r2SCAN meta-GGA gives cubic NaNbO3 [No. 221] (at p = 8 GPa) (remark: doubtful) a hole mass (harmonic mean over directions) of 1.547 m_e.
r²SCAN+rVV10 with HSE06 band edges gives the point defect Er(Sb) in orthorhombic Sb2Se3 (4c position, (x, y, z) = (0.03, 0.25, 0.24), growth chemical potentials minimizing the defect's E_form) (remark: The perfect crystal gains by a distortion that a defect or a carrier set off in another calculation, so it is probably unstable at 0 K, and these numbers are for the undistorted form) a formation energy with Fermi level at valence band top (charge +2) of 1.40 eV, a formation energy with Fermi level at valence band top (charge +1) of 0.96 eV, a formation energy with Fermi level at valence band top (charge 0) of 1.06 eV, a formation energy with Fermi level at valence band top (charge -1) of 2.27 eV and a formation energy with Fermi level at valence band top (charge -2) of 3.05 eV.
r²SCAN+U gives a (11-1)-oriented monoclinic CoF4Li surface [No. 14] (top layer F, then LiCoF2) a moment within spheres of topmost atoms (Co) of 3.03 μB.
r2SCAN meta-GGA predicts that monoclinic C3HfZr2 [No. 12] has an elastic constant (C11) of 470 GPa, an elastic constant (C12) of 115 GPa, an elastic constant (C13) of 120 GPa, an elastic constant (C22) of 471 GPa, an elastic constant (C23) of 121 GPa and an elastic constant (C33) of 466 GPa.
PBEsol+DMFT gives C substituting for O in Ti6NO [R-3] (1 in 4) a largest lasting moment of a d shell in the paramagnet of 0.123 μB and a largest instantaneous moment of a d shell of 1.615 μB.
r²SCAN shifted to the HSE06 gap predicts that hexagonal CdK6O4 [No. 186] has a refractive index at long wavelengths of 1.76, an electronic permittivity of 3.08, a refractive index at 589 nm of 1.82, a birefringence at long wavelengths of 0.004, a birefringence at 589 nm of 0.009 and a Abbe number of 13.
r2SCAN meta-GGA gives the (101) surface of La9In4 [I4/m] a surface energy of 0.8 J/m2.
PBEsol+DMFT at 600 K with no U on the anions, paramagnetic, at long wavelengths gives rhombohedral Fe2MgO6Pd [No. 146] a long-wave refractive index by DMFT of 3.32.
r2SCAN meta-GGA predicts that cubic Ag4BiIn [No. 216] has a colour CIELAB (L*) of 84, a colour CIELAB (a*) of -2, a colour CIELAB (b*) of -4 and a colour CIELAB (C*) of 4.
r2SCAN meta-GGA predicts that Ta3SiC2 [P63/mmc] has a resistivity times mean free path along worst axis of 11.7 ×10⁻¹⁶ Ω m².
GGA-PBEsol predicts that RbBiSTe [R3m] has a calculated band gap of 1.4 eV.
GGA-PBEsol predicts that cubic AgMgPdZr [No. 216] has a volume of 18 Å³/atom.
BEEF-vdW predicts that B19 PdTi [No. 51] has a spin moment of Ti of 0.00 μB.
r2SCAN meta-GGA gives orthorhombic Ag3InMg2 [No. 65] a reflectance (450 nm) of 77 %, a reflectance (550 nm) of 71 %, a reflectance (633 nm) of 67 % and a reflectance (650 nm) of 67 %.
r2SCAN meta-GGA predicts that cubic AgAl7 [No. 225] has a bulk modulus of 94 GPa.
r²SCAN+U gives CaLa3Mn4O12 [Pm] an electrons per atom (filled shells, O 2p) of 5.0 and a band centre from the Fermi level (filled shells, O 2p) of -3.93 eV.
r2SCAN meta-GGA gives tetragonal AgAl2Ni [No. 123] an absorption of a small sphere in water (400 to 700 nm) of 16 μm²/μm³ and an absorption of a small sphere in water (700 to 1350 nm) of 7.1 μm²/μm³.
GGA-PBEsol gives tetragonal RhTa2 [No. 140] a volume of 17 Å³/atom.
r2SCAN meta-GGA gives a chemically disordered alloy of Y5Ge0.75Sn2.25 [No. 193] a formation energy of -0.9 eV/atom.
r²SCAN+rVV10 gives monoclinic As2Se3Si3 [No. 5] a density of 4.17 g/cm³, an energy above competing phases of 38 meV/atom and a cohesive energy of 3.88 eV/atom.
PET-OMat-S (machine-learned potential) gives PdIrGe [P63mc] a bulk modulus of 170 GPa.
r²SCAN+rVV10 gives orthorhombic Cs2ScTe3 [No. 63] a colour CIELAB (L*) of 49, a colour CIELAB (a*) of 6, a colour CIELAB (b*) of -6 and a colour CIELAB (C*) of 9.
r2SCAN meta-GGA gives orthorhombic AmScSe3 [No. 63] a magnetic moment of 1.2 μB/atom.
r²SCAN+U predicts that BaNdCo2O5 [P4/mmm] has a density of 6.74 g/cm³.